| crystal | symmetry | functional | result |
|---|---|---|---|
| CaLaRu2Sn2 | P4mm | r2SCAN meta-GGA | imaginary part of the interband dielectric function at 0.5 eV 14; imaginary part of the interband dielectric function at 0.75 eV 9.1; imaginary part of the interband dielectric function at 1 eV 19; imaginary part of the interband dielectric function at 1.25 eV 30; imaginary part of the interband dielectric function at 1.5 eV 25; imaginary part of the interband dielectric function at 2 eV 17 |
| orthorhombic Ti6NbRu5 | Immm, #71 | r2SCAN meta-GGA | imaginary part of the interband dielectric function at 3 eV 24; imaginary part of the interband dielectric function at 5 eV 14 |
| rhombohedral La8NiIr3Au4 | R-3m, #166 | r2SCAN meta-GGA | imaginary part of the interband dielectric function at 3 eV 13; imaginary part of the interband dielectric function at 5 eV 6.4 |
| Sc4PS2 | Cmcm | r2SCAN meta-GGA | imaginary part of the interband dielectric function at 3 eV 6.2; imaginary part of the interband dielectric function at 5 eV 6.1 |
| Ti3Nb | Pmmn | r2SCAN meta-GGA | imaginary part of the interband dielectric function at 3 eV 21; imaginary part of the interband dielectric function at 5 eV 8.7 |
| tetragonal MgRhGe4 | I4/mcm, #140 | r2SCAN meta-GGA | imaginary part of the interband dielectric function at 3 eV 19; imaginary part of the interband dielectric function at 5 eV 11 |
| orthorhombic Y2AcS4 | Cmcm, #63 | r2SCAN meta-GGA | imaginary part of the interband dielectric function at 0.5 eV 7.5; imaginary part of the interband dielectric function at 0.75 eV 13; imaginary part of the interband dielectric function at 1 eV 7.4; imaginary part of the interband dielectric function at 1.25 eV 3.8; imaginary part of the interband dielectric function at 1.5 eV 2.7; imaginary part of the interband dielectric function at 2 eV 0.93 |
| tetragonal MnAu3Zn2 | P4/mmm, #123 | r2SCAN meta-GGA | imaginary part of the interband dielectric function at 3 eV 9.8; imaginary part of the interband dielectric function at 5 eV 4.7 |
| cubic Ca3AuO | Pm-3m, #221 | r2SCAN meta-GGA | imaginary part of the interband dielectric function at 3 eV 3.6; imaginary part of the interband dielectric function at 5 eV 9.1 |
| hexagonal Y3RhIn3Sn2 | P-62m, #189 | r2SCAN meta-GGA | imaginary part of the interband dielectric function at 0.5 eV 15; imaginary part of the interband dielectric function at 0.75 eV 8.6; imaginary part of the interband dielectric function at 1 eV 15; imaginary part of the interband dielectric function at 1.25 eV 18; imaginary part of the interband dielectric function at 1.5 eV 29; imaginary part of the interband dielectric function at 2 eV 19 |
| CdGeBi2 | I-42d | r2SCAN+rVV10 | imaginary part of the interband dielectric function at 0.5 eV 12; imaginary part of the interband dielectric function at 0.75 eV 28; imaginary part of the interband dielectric function at 1 eV 27; imaginary part of the interband dielectric function at 1.25 eV 20; imaginary part of the interband dielectric function at 1.5 eV 15; imaginary part of the interband dielectric function at 2 eV 12 |
| trigonal YMgPt2Ge2 | P-3m1, #164 | r2SCAN meta-GGA | imaginary part of the interband dielectric function at 3 eV 11; imaginary part of the interband dielectric function at 5 eV 8.5 |
| tetragonal BaPd2SnSe4 | I-42m, #121 | r2SCAN+rVV10 | imaginary part of the interband dielectric function at 0.5 eV 30; imaginary part of the interband dielectric function at 0.75 eV 18; imaginary part of the interband dielectric function at 1 eV 11; imaginary part of the interband dielectric function at 1.25 eV 11; imaginary part of the interband dielectric function at 1.5 eV 11; imaginary part of the interband dielectric function at 2 eV 7.0 |
| orthorhombic Sr3Pd2Au3 | Cmcm, #63 | r2SCAN meta-GGA | imaginary part of the interband dielectric function at 0.5 eV 54; imaginary part of the interband dielectric function at 0.75 eV 38; imaginary part of the interband dielectric function at 1 eV 22; imaginary part of the interband dielectric function at 1.25 eV 13; imaginary part of the interband dielectric function at 1.5 eV 13; imaginary part of the interband dielectric function at 2 eV 10 |
| orthorhombic SrRh2Al10 | Cmcm, #63 | r2SCAN meta-GGA | imaginary part of the interband dielectric function at 0.5 eV 52; imaginary part of the interband dielectric function at 0.75 eV 48; imaginary part of the interband dielectric function at 1 eV 38; imaginary part of the interband dielectric function at 1.25 eV 37; imaginary part of the interband dielectric function at 1.5 eV 37; imaginary part of the interband dielectric function at 2 eV 36 |
| Sc2RuAl | P4/mmm | r2SCAN meta-GGA | imaginary part of the interband dielectric function at 3 eV 16; imaginary part of the interband dielectric function at 5 eV 9.4 |
| tetragonal BaPd4In2 | I4/mcm, #140 | r2SCAN meta-GGA | imaginary part of the interband dielectric function at 3 eV 10; imaginary part of the interband dielectric function at 5 eV 4.2 |
| DyCuSn | P63mc | r2SCAN meta-GGA | imaginary part of the interband dielectric function at 0.5 eV 1.3; imaginary part of the interband dielectric function at 0.75 eV 2.0; imaginary part of the interband dielectric function at 1 eV 20; imaginary part of the interband dielectric function at 1.25 eV 17; imaginary part of the interband dielectric function at 1.5 eV 16; imaginary part of the interband dielectric function at 2 eV 35 |
| Ba5Ag4In | P4/mmm | r2SCAN meta-GGA | imaginary part of the interband dielectric function at 3 eV 6.8; imaginary part of the interband dielectric function at 5 eV 4.5 |
| Ta2WGe6 | C222 | r2SCAN meta-GGA | imaginary part of the interband dielectric function at 3 eV 25; imaginary part of the interband dielectric function at 5 eV 18 |
| cubic ScMg2Ag | F-43m, #216 | r2SCAN meta-GGA | imaginary part of the interband dielectric function at 0.5 eV 36; imaginary part of the interband dielectric function at 0.75 eV 59; imaginary part of the interband dielectric function at 1 eV 43; imaginary part of the interband dielectric function at 1.25 eV 29; imaginary part of the interband dielectric function at 1.5 eV 14; imaginary part of the interband dielectric function at 2 eV 12 |
| cubic Zr6Ir7Ga16 | Fm-3m, #225 | r2SCAN meta-GGA | imaginary part of the interband dielectric function at 3 eV 13; imaginary part of the interband dielectric function at 5 eV 12 |
| Li2HfAl9 | P4/mmm | r2SCAN meta-GGA | imaginary part of the interband dielectric function at 3 eV 21; imaginary part of the interband dielectric function at 5 eV 4.7 |
| tetragonal Sc5Co4Rh | P4/mmm, #123 | r2SCAN meta-GGA | imaginary part of the interband dielectric function at 0.5 eV 46; imaginary part of the interband dielectric function at 0.75 eV 36; imaginary part of the interband dielectric function at 1 eV 38; imaginary part of the interband dielectric function at 1.25 eV 28; imaginary part of the interband dielectric function at 1.5 eV 21; imaginary part of the interband dielectric function at 2 eV 15 |
| tetragonal CaY2Sn2 | P4/mbm, #127 | r2SCAN meta-GGA | imaginary part of the interband dielectric function at 0.5 eV 26; imaginary part of the interband dielectric function at 0.75 eV 24; imaginary part of the interband dielectric function at 1 eV 16; imaginary part of the interband dielectric function at 1.25 eV 19; imaginary part of the interband dielectric function at 1.5 eV 19; imaginary part of the interband dielectric function at 2 eV 16 |
| tetragonal FePdO4 | I41md, #109 | r2SCAN+U | imaginary part of the interband dielectric function at 3 eV 10; imaginary part of the interband dielectric function at 5 eV 8.0 |
| La3Au2Zn9 | Immm | r2SCAN meta-GGA | imaginary part of the interband dielectric function at 0.5 eV 101; imaginary part of the interband dielectric function at 0.75 eV 65; imaginary part of the interband dielectric function at 1 eV 54; imaginary part of the interband dielectric function at 1.25 eV 34; imaginary part of the interband dielectric function at 1.5 eV 27; imaginary part of the interband dielectric function at 2 eV 20 |
| monoclinic TaS3 | P21/m, #11 | r2SCAN+rVV10 | imaginary part of the interband dielectric function at 0.5 eV 13; imaginary part of the interband dielectric function at 0.75 eV 4.2; imaginary part of the interband dielectric function at 1 eV 2.1; imaginary part of the interband dielectric function at 1.25 eV 2.3; imaginary part of the interband dielectric function at 1.5 eV 3.8; imaginary part of the interband dielectric function at 2 eV 5.1 |
| tetragonal Mg5Ag4Sn | P4/mmm, #123 | r2SCAN meta-GGA | imaginary part of the interband dielectric function at 3 eV 5.9; imaginary part of the interband dielectric function at 5 eV 2.2 |
| La4IrAg3 | P4/mmm | r2SCAN meta-GGA | imaginary part of the interband dielectric function at 0.5 eV 87; imaginary part of the interband dielectric function at 0.75 eV 43; imaginary part of the interband dielectric function at 1 eV 22; imaginary part of the interband dielectric function at 1.25 eV 15; imaginary part of the interband dielectric function at 1.5 eV 12; imaginary part of the interband dielectric function at 2 eV 12 |
| tetragonal Zn6Sb | P4/mmm, #123 | r2SCAN meta-GGA | imaginary part of the interband dielectric function at 0.5 eV 81; imaginary part of the interband dielectric function at 0.75 eV 96; imaginary part of the interband dielectric function at 1 eV 44; imaginary part of the interband dielectric function at 1.25 eV 26; imaginary part of the interband dielectric function at 1.5 eV 23; imaginary part of the interband dielectric function at 2 eV 16 |
| tetragonal Pd2TiSb | P4/mmm, #123 | r2SCAN meta-GGA | imaginary part of the interband dielectric function at 0.5 eV 52; imaginary part of the interband dielectric function at 0.75 eV 54; imaginary part of the interband dielectric function at 1 eV 31; imaginary part of the interband dielectric function at 1.25 eV 24; imaginary part of the interband dielectric function at 1.5 eV 21; imaginary part of the interband dielectric function at 2 eV 16 |